Simulation summary

crystal	symmetry	theory	result
GaNbO3	R-3	DFT-r2SCAN	unit cell volume (hexagonal axes, Z = 6) 497.1 Å³
Al2As4In5Sb3	R3m	SevenNet-l3i5 (machine-learned potential)	unit cell volume (hexagonal axes, 42 atoms) 1289 Å³
sodium tetrathiosilicate (Na4SiS4)	P-43m	r²SCAN+rVV10	conventional cell volume (Z = 1) 202.9 Å³
Ge3IrLa	I4mm	DFT-r2SCAN	volume of the unit cell 199.9 Å³; number of formula units Z 2
half-Heusler PtSbSc	-	r²SCAN+rVV10	unit cell volume (Z = 4) 253.7 Å³
RuSiY2	P4/mmm	DFT-PBEsol	unit cell volume (4 atoms) 79.87 Å³
Ga2SeS	R3m	PET-OMat-S+D3(BJ) (machine-learned potential)	unit cell volume (hexagonal axes) 274.7 Å³; number of atoms in the cell 12
CuSTe2	Cm	HISS	unit cell volume 199.8 Å³; number of atoms in the cell 8; volume per atom 24.98 Å³